We ran PBEsol on Fe5Ni6Ge (space group C2/m) and found that its formation energy is -0.10 eV atom⁻¹.